{"compound": "orthorhombic Al3CoLaSi", "space_group": "Pmma", "method": "r2SCAN", "remark": "the magnetic order is undecided", "magnetic moment [μB per formula unit]": 0.57}
{"compound": "tetragonal V4LiO5", "space_group": "I4/m", "method": "r2SCAN+U", "total spin moment [μB/formula unit]": 0.00}
{"compound": "orthorhombic MgCa2F6", "space_group": "Immm", "method": "r2SCAN+rVV10", "magnetic moment [μB/formula unit]": 0.00}
{"compound": "O1-nickel(IV) oxide", "space_group": "P-3m1", "method": "r2SCAN+U", "total spin moment per formula unit [μB]": 0.00}
{"compound": "rhombohedral CrCaCl6", "space_group": "R3", "method": "r2SCAN+rVV10", "total spin moment [μB/formula unit]": 2.0}
{"compound": "trigonal Be3Tl5F11", "space_group": "P3m1", "method": "r2SCAN+rVV10", "magnetic moment [μB per formula unit]": 0.00}
{"compound": "Mo2MnB2", "space_group": "P4/mbm", "method": "r2SCAN", "magnetic moment [μB/formula unit]": 0.00}
{"compound": "CsCeCuSe3", "space_group": "Cmcm", "method": "r2SCAN", "net magnetic moment [μB/formula unit]": 0.00}